At the r²SCAN level, a neutral oxygen self-interstitial in TiVP4O14 (P1) (40-atom cell) shows a total spin magnetic moment of the cell of 2 μB and a highest spin magnetic moment among all atomic sites of 0.812 μB.
According to PBEsol, GeSi3 (P3m1) (+1.6% biaxial strain in the (0001) plane, other dimensions held) has a ΔE vs. the undeformed cell of 7.176 meV per atom and a direction-averaged in-plane stress σip (positive for tension) of 3.369 GPa.